DFT results

1. scheelite-type dysprosium orthoniobate: HSE theoretical density 7.19 g cm⁻³, signed distance to the hull of all other phases (positive above) -99 meV/atom
2. Rh2NbIn [I4/mmm]: r²SCAN average atomic basin volume of rhodium from Bader analysis 17.8 Å3, average atomic basin volume of niobium from Bader analysis 13.4 Å3, average atomic basin volume of indium from Bader analysis 15.2 Å3
3. AlP/InAlP (25% In) heterojunction (substrate: In0.25Al0.75P(110)): HSE06 + spin-orbit coupling conduction band offset Ec(In0.25Al0.75P) − Ec(AlP) 0.160 eV, valence band offset Ev(AlP) − Ev(In0.25Al0.75P) -0.0917 eV, calculated band gap of AlP 2.14 eV, calculated band gap of In0.25Al0.75P 2.21 eV
4. ordered MgSe0.2S0.8 [I4/mmm], free holes: HSE06 + spin-orbit coupling absolute Seebeck coefficient S(T = 300 K) at doping level N = 1e+18 cm⁻³ 581 μV K⁻¹, absolute Seebeck coefficient S(T = 300 K) at doping level N = 1e+19 cm⁻³ 386 μV K⁻¹, absolute Seebeck coefficient S(T = 300 K) at doping level N = 1e+20 cm⁻³ 208 μV K⁻¹, absolute Seebeck coefficient S(T = 300 K) at doping level N = 1e+21 cm⁻³ 79 μV K⁻¹
5. KAgSn2Cl6 [P1]: r2SCAN+rVV10 shifted to the HSE06 gap refractive index at 589 nm for light polarized at 39° to a 2.01, RI at 589 nm (42° from the c axis) 2.06, refractive index at 589 nm for light polarized at 54° to a 2.10
6. Ge3S5Se [Cm], (001) plane strained biaxially by +3%: optB88-vdW lowest q = 0 optical phonon frequency ν_opt (minus sign if imaginary) 64.90 1/cm
7. AgSnVO5 [C2/c], free holes: HSE06 + spin-orbit coupling (remark: The holes are so heavy that they may hop rather than move in bands, which the calculation assumes) absolute Seebeck coefficient S(T = 900 K) at doping level N = 1e+18 cm⁻³ 818 μV K⁻¹, absolute Seebeck coefficient S(T = 900 K) at doping level N = 1e+19 cm⁻³ 619 μV K⁻¹, absolute Seebeck coefficient S(T = 900 K) at doping level N = 1e+20 cm⁻³ 421 μV K⁻¹, absolute Seebeck coefficient S(T = 900 K) at doping level N = 1e+21 cm⁻³ 219 μV K⁻¹
8. Ba4Pd3 [I-43d], Li_Pd, 1 out of 12: r²SCAN lattice parameter along the a axis 9.882 Å, average distance from the dopant site to its 4 nearest neighbors 3.412 Å, volume change per atom 2.315 %
9. BaLaIn4 [F-43m]: r²SCAN volume 28.9 Å^3/atom
10. CrPt5 [P4/mmm]: r²SCAN density of states N(E) averaged over approximately EF ± 0.2 eV 1.175 states/eV per atom, spin polarisation in the vicinity of the Fermi level 36.62 %, largest local spin magnetic moment μ_spin 3.001 μB
11. RbLaSeS [R3m]: r2SCAN+rVV10 abs(CQ) for S 0.263 MHz, position of the highest-frequency peak in the sulfur NQR spectrum 0.131 MHz
12. CH2CoO3 [R-3]: r2SCAN+U+rVV10 magnetic polarization J 0.16 T
13. KAgSbSe3 [P21/m]: r2SCAN+rVV10 Ag 4d partial density of states at the Fermi level per eV per Ag atom 0.22, Sb 5s partial density of states at the Fermi level per eV per Sb atom 0.50, Sb 5p partial density of states at the Fermi level per eV per Sb atom 0.041, Se 4p partial density of states at the Fermi level per eV per Se atom 0.86
14. Mn3Ru3Pt2Ni2 [P4mm]: PET-OMat-S (machine-learned potential) (remark: not the ground state) volume 13.6 Å^3/atom
15. Sr3As4 [Fdd2], Te_As, 16b site (0.09, 0.33, 0.48): HSE (+/0) thermodynamic transition level above the valence band edge 0.58 eV, donor ionization energy (+/0) 0.56 eV, acceptor ionization energy (0/-) 0.81 eV, (0/-) thermodynamic transition level below the conduction band edge 0.34 eV
16. CrTi2Se6 [C2/m]: r2SCAN+rVV10 stiffness coefficient c46 15.3 GPa
17. Ti7Te [Fm-3m]: r²SCAN (remark: the magnetic order is undecided) largest atomic magnetic moment 0.49 μB, magnetic polarization J 0.00 T, absolute spin polarisation at the Fermi level 0.00 %, energy of the lowest non-ferromagnetic order relative to the ferromagnetic state -5 meV per magnetic atom
18. CdBeO2 [Pna21]: r²SCAN (remark: signs depend on the cell's orientation) piezoelectric constant d15 -12.4 pC/N, piezoelectric constant d24 -6.5 pC/N, piezoelectric constant d31 -1.3 pC/N, piezoelectric constant d32 -6.6 pC/N, piezoelectric constant d33 7.6 pC/N
19. LaTi2CoIr [Cmcm]: r2SCAN+rVV10 volume 18.6 Å^3/atom
20. Cs2SiOS2 [P-1]: r2SCAN+rVV10 ΔE(VB1–VB2) 0.00 eV
21. LaCuSeTe [R-3m]: GGA-PBEsol lowest q = 0 optical phonon frequency ν_opt (minus sign if imaginary) 38.31 1/cm
22. La2Pd3GeSi4 [P-4m2]: r²SCAN formation energy from the elements -0.81 eV/atom
23. Zr2NiRuBi2 [I-42d], T/K = 300: r²SCAN size of cubic forces relative to harmonic forces in per cent for classical thermal motion 13, % of heat-carrying phonon scattering from 4ph processes 4, tunnelling contribution as a percentage of thermal conductivity 2
24. sodium zinc antimonide(013) surface [Pnma]: r²SCAN surface energy γ 0.41 J/m^2
25. CaMg3Al8 [P3m1]: r²SCAN Al–Al nearest-neighbor distance 2.67 Å, dNN(Mg–Al) 3.11 Å, dNN(Ca–Al) 3.20 Å
26. Ca3YS4 [Pmmm]: r²SCAN formation energy from the elements -2.40 eV/atom
27. Sc2NiGeSi [C2/m]: r²SCAN ρλ along the worst axis 29.7 ×10⁻¹⁶ Ω m², spin polarisation of the current 12 %
28. NaCr3O8 [C2/m]: r2SCAN+U shear modulus 30.7 GPa, Young's modulus (Y) 74.9 GPa, Poisson's ratio 0.22, theoretical density 3.24 g cm⁻³, K 36.9 GPa, elastic anisotropy index Aᵁ 1.5
29. Nb3PSe3 [P63/m]: r²SCAN average QTAIM charge of Nb 1.33 e, average QTAIM charge of P -1.37 e, average QTAIM charge of Se -0.87 e
30. Ti2VIr5 [Pbam]: r²SCAN formation energy from the elements -0.78 eV/atom
31. BaGa2AlGe [Imm2]: r²SCAN ħω_p (intraband, unscreened) 4.33 eV, lowest principal unscreened plasma frequency 2.28 eV, lowest plasmon energy ħω_pl 12.41 eV, absorptance averaged over the solar spectrum in the opaque limit 39 %, VLT (10 nm film) 15 %, spectral width of the indefinite-permittivity range 0.00 eV
32. LaYGa2O6 [Pmc21]: r²SCAN mean force-constant self-term for La 216 N/m, mean force-constant self-term for Y 201 N/m, mean force-constant self-term for Ga 269 N/m, mean force-constant self-term for O 182 N/m